## tetragonal Ti5CoNi4 [P4/mmm]
r2SCAN + SOC results
magnetization due to electron spin: 0.11 T

## WZ indium(III) phosphide, In-on-P antisite (In_P), in the growth that favours it most
r2SCAN+rVV10 with HSE06 band edges results
formation energy for EF in the middle of the band gap: 2.25 eV

## rhombohedral TiAlO3 [R-3], +1% biaxial strain in the (0001) plane, other dimensions held
r2SCAN+D3(BJ)-ATM results
electronic density of states near the Fermi level (within about 0.2 eV): 0.398 states/eV per atom
spin polarization ratio near the Fermi energy: 100 %
largest on-site spin moment: 0.736 μB
ΔE vs. the undeformed cell: 3.368 meV/atom
average in-plane normal stress (+ tensile, − compressive): 5.520 GPa

## monoclinic CaCoF5 [C2/c]
the RPA on the spins' coupling (on r2SCAN+U's orbitals) results
RPA energy difference ΔE = E(AFM) − E(FM): -22 meV per magnetic atom
exchange coupling J through a single anion (RPA): -11.0 meV

## cubic MgZrCo4 [F-43m], In incorporated on the Mg sublattice (In_Mg), 1 in 4
PBEsol results
electronic density of states near the Fermi level (within about 0.4 eV): 1.232 states/eV per atom
spin polarization ratio near the Fermi energy: -42.34 %
largest on-site spin moment: 0.861 μB

## monoclinic Na2LiCeBr6 [P21/c]
r2SCAN+U results
volume magnetization μ0M: 0.040 T

## tetragonal TiPt9Cu2 [I4/mmm], I4/mmm order with 67% unlike pairs
MACE-MPA-0 (machine-learned potential) results
bulk elastic modulus: 222 GPa

## orthorhombic Sr5Sn2P6 [Pbam], positive charge carriers (holes)
HSE06 + SOC results
maximum power factor divided by relaxation time at 300 K: 14 ×10¹⁰ W/(m K² s)
maximum power factor divided by relaxation time at 600 K: 22 ×10¹⁰ W/(m K² s)
maximum power factor divided by relaxation time at 900 K: 27 ×10¹⁰ W/(m K² s)

## monoclinic Ba3TiMo2O9 [C2]
r2SCAN+U and PBEsol+U results
remark: signs depend on the cell's orientation
piezoelectric strain tensor component d34: -5.4 pC/N
piezoelectric strain tensor component d36: 4.2 pC/N

## hexagonal AgMnS2 [P63/mmc]
WC results
electronic density of states near the Fermi level (within about 0.2 eV): 0.386 states/eV per atom
spin polarization ratio near the Fermi energy: -59.24 %
largest on-site spin moment: 1.979 μB

## Ca2Pd2Al [C2/c]
r2SCAN results
G: 30.7 GPa
elastic modulus: 79.8 GPa
Poisson's ratio σ: 0.30
crystallographic density Dx: 4.91 g cm⁻³
bulk modulus under hydrostatic loading: 66.3 GPa
universal anisotropy index A^U: 0.24

## trigonal Ra3SrBi2O9 [P-3m1]
r2SCAN shifted to the HSE06 gap results
calculated optical absorption onset relative to Eg: 0.43 eV
absorption threshold for vertical transitions at α = 10 μm⁻¹: 2.69 eV
α at 589 nm (direct transitions only): 5.0 per μm
theoretical maximum power conversion efficiency of a 0.5 μm thick solar cell from direct absorption: 20.2 %

## rhombohedral BiInTe2 [R3m], Bi vacancy (V_Bi), in the growth that favours it most
r2SCAN+rVV10 with HSE06 band edges results
remark: further charges may be stable; The perfect crystal gains by a distortion that a defect or a carrier set off in another calculation, so it is probably unstable at 0 K, and these numbers are for the undistorted form
energy of formation for net charge 0 with the electron chemical potential at the VBM: 0.00 eV
energy of formation for net charge -1 with the electron chemical potential at the VBM: 0.00 eV
energy of formation for net charge -2 with the electron chemical potential at the VBM: 0.01 eV
energy of formation for net charge -3 with the electron chemical potential at the VBM: 0.02 eV

## Rb2AuCl [Cmcm], +1.2% uniaxial strain along [010]
HSE06 results
calculated electronic band gap: 0.74 eV

## rhombohedral BaPtAl2 [R-3m]
r2SCAN results
interband imaginary permittivity ε″ at 0.5 eV: 25
interband imaginary permittivity ε″ at 0.75 eV: 21
interband imaginary permittivity ε″ at 1 eV: 23
interband imaginary permittivity ε″ at 1.25 eV: 20
interband imaginary permittivity ε″ at 1.5 eV: 11
interband imaginary permittivity ε″ at 2 eV: 6.7

## IrxTi1−xO2 (x = 0.5) [P42/mnm], random-alloy phase
r2SCAN results
crystallographic density Dx: 7.96 g cm⁻³

## PdNiGeSi [Pmn21]
r2SCAN results
remark: doubtful
electronic density of states near the Fermi level (within about 0.2 eV): 0.251 states/eV per atom

## Li2NaInI4 [P2/m]
r2SCAN results
lowest zone-center optical phonon frequency (negative if imaginary): 33.14 cm^-1
average ε∞: 4.311
mean long-wavelength refractive index: 2.076

## orthorhombic GaAm3O6 [Cmc21]
r2SCAN results
depth of the opposite-spin VBM below the overall VBM: 2.83 eV
E_CBM(opposite spin) − E_CBM: 1.27 eV

## rhombohedral Y3VO6 [R-3], at 600 K
r2SCAN+U results
a-axis lattice thermal conductivity of a single 100 nm grain: 2.4 W/mK
intragrain lattice thermal conductivity along b for a grain size of 100 nm: 2.4 W/mK
c-axis lattice thermal conductivity of a single 100 nm grain: 2.1 W/mK

## tetragonal La2Ru [P42/mnm]
r2SCAN results
ρ × λ (worst axis): 53.7 ×10⁻¹⁶ Ω m²

## orthorhombic Ge2S3 [Pnma], H interstitial defect (H_i), in the growth that favours it most
r2SCAN+rVV10 with HSE06 band edges results
remark: further charges may be stable
energy of formation for net charge +1 with the electron chemical potential at the VBM: 0.44 eV
energy of formation for net charge -1 with the electron chemical potential at the VBM: 2.54 eV

## orthorhombic LiHgPb2 [Pmma]
r2SCAN results
magnetization M: 0.00 μ_B/atom

## tetragonal Cd5OS4 [I-4m2], Te incorporated on the S sublattice (Te_S) (site 2 of 2), 1 in 12
r2SCAN results
ΔE_sub: 0.90 eV

## rhombohedral Sr2MgPtO6 [R-3]
r2SCAN results
logarithmic volume derivative of the magnetic moment: 0.04
bulk modulus under hydrostatic loading: 139 GPa

## tetragonal Mg2ZrPt3 [P4/mmm]
r2SCAN results
volume per atom: 16.4 Å³ per atom

## monoclinic ZnSnAsP [Cc]
r2SCAN+rVV10 results
G: 39 GPa
elastic modulus: 100 GPa

## monoclinic RbAuBr3 [C2/m], positive charge carriers (holes)
HSE06 + SOC results
thermoelectric power (TEP) at 900 K with doping of 1e+18 per cubic centimetre: 191 μV K⁻¹
thermoelectric power (TEP) at 900 K with doping of 1e+19 per cubic centimetre: 434 μV K⁻¹
thermoelectric power (TEP) at 900 K with doping of 1e+20 per cubic centimetre: 257 μV K⁻¹
thermoelectric power (TEP) at 900 K with doping of 1e+21 per cubic centimetre: 88 μV K⁻¹

## orthorhombic Zn2TaN3 [Cmc21]
r2SCAN results
C44: 58.3 GPa
C55: 55.9 GPa
C66: 58.9 GPa

## alpha-Al2O3 [R-3c], Sb on Al's site, in the growth that favours it most
r2SCAN with HSE06 band edges results
remark: further charges may be stable
energy of formation for net charge +2 with the electron chemical potential at the VBM: -4.29 eV
energy of formation for net charge +1 with the electron chemical potential at the VBM: 0.00 eV
energy of formation for net charge 0 with the electron chemical potential at the VBM: 4.18 eV
energy of formation for net charge -1 with the electron chemical potential at the VBM: 11.16 eV
energy of formation for net charge -2 with the electron chemical potential at the VBM: 18.36 eV
energy of formation for net charge -3 with the electron chemical potential at the VBM: 27.34 eV

## monoclinic SrCu2(TeO3)2Cl2 [P21]
r2SCAN+U results
Curie temperature (Tc): 15 K
T_MFA: 45 K
θCW: -50 K
spin-wave bandwidth: 22 meV

## C11H11N3O4 [P-1]
r2SCAN+rVV10 results
convex hull distance ΔE_hull: 226 meV/atom
cohesive energy of the solid: 5.00 eV atom⁻¹
crystallographic density Dx: 1.65 g cm⁻³